Computed values

Ni5AlAs (#123) | hybrid DFT (HSE06) | calculated band gap: 0.00 eV
Sr2SnSeS3 (#40) | r2SCAN+rVV10 and r2SCAN | elastic constant (C11): 53.0 GPa | elastic constant (C12): 24.1 GPa | elastic constant (C13): 32.3 GPa | elastic constant (C22): 47.0 GPa | elastic constant (C23): 12.6 GPa | elastic constant (C33): 76.8 GPa
cubic double perovskite Ba2GdRuO6 | DFT (r2SCAN) | field gradient Vzz (Ba): 0.177 ×10²¹ V/m² | field gradient's asymmetry (Ba): 0.00 | quadrupole coupling size (Ba): 1.01 MHz | highest NQR line (Ba): 0.506 MHz | field gradient Vzz (Gd): -0.187 ×10²¹ V/m² | field gradient's asymmetry (Gd): 0.00
P24W76 amorphous alloy | DFT (r2SCAN) (remark: a learned potential made the glass) | harmonic heat capacity (100 K): 0.104 J/(g K) | harmonic heat capacity (150 K): 0.129 J/(g K) | harmonic heat capacity (200 K): 0.143 J/(g K) | harmonic heat capacity (250 K): 0.151 J/(g K) | harmonic heat capacity (300 K): 0.156 J/(g K) | harmonic heat capacity (400 K): 0.162 J/(g K)
SrZrO3/LaScO3 heterostructure (substrate: SrZrO3(001)) | a dielectric-dependent hybrid + SOC (remark: this method failed a lab check: barrier for electrons) | electron barrier from the first layer into the second: 0.710 eV
CsV3O(PO4)(P2O7)2 (Cm) | r2SCAN+U | calculated band gap: 0.80 eV
GdIrZn4 (#216) | DFT (r2SCAN) | sizes of spin moments (with spin-orbit coupling, Gd): 7.03 μB
Cs2AgAuSe2 (#187) | vdW-DF3-opt1 | bulk modulus: 35 GPa